Calculated properties

According to Boltzmann equation in the hybrid HSE06, Be5Te4Se in R3m (temperature: 300) has an average κL at room temperature (HSE06, BTE) of 49.24 W m-1 K-1, a smallest eigenvalue of κ_lat (HSE06, phonon BTE, T = 300 K) of 36.80 W m-1 K-1, a lattice thermal conductivity anisotropy ratio κ_max/κ_min at room temperature (BTE, HSE06) of 1.51, an average phonon broadening relative to mode frequency at room temperature from the BTE with the HSE06 hybrid functional of 0.36 % and an off-diagonal fraction κOD/κL at room temperature from phonon Boltzmann transport at the HSE06 level of 0.28 %.